Simulation summary

## HfGeSi4N8 in R3m, rhombohedral
PBE results
cell volume (hexagonal axes, Z = 3): 404.9 Å³

## Ag3ScO3 in P21/m, monoclinic
r2SCAN results
cell volume (Z = 2): 199.9 Å³
volume per atom: 14.28 Å³